DFT results

## BaAg2Se2 (No. 164)
r2SCAN+rVV10 results
volume of the unit cell: 130.9 Å³
number of atoms in the cell: 5

## TbFe3Si2 (No. 191)
DFT-PBE results
volume of the unit cell: 85.20 Å³
number of atoms in the cell: 6

## LaRh4Si4 (No. 87)
DFT-r2SCAN results
volume of the unit cell: 307.3 Å³
number of formula units Z: 2

## VIr3 (Pm-3m)
WC results
volume of the unit cell: 55.06 Å³
number of formula units Z: 1
volume per atom: 13.77 Å³